Q: What does DFT (PBEsol) give for BaTaO3 in Pm-3m?
A: The volume of the conventional unit cell is 68.06 Å³ and the number of atoms in the cell is 5.

Task: estimate the r2SCAN+rVV10 result for Na3Tl4AgI8 in R-3m.
Answer: unit cell volume (hexagonal axes) 1744 Å³ and number of atoms in the cell 48

Task: estimate the DFT (r2SCAN) result for rutile MgF2 in P42/mnm.
Answer: unit-cell volume 65.10 Å³ and number of formula units Z 2

Task: estimate the DFT (r2SCAN) result for NbVC in P3m1.
Answer: cell volume (3 atoms) 37.50 Å³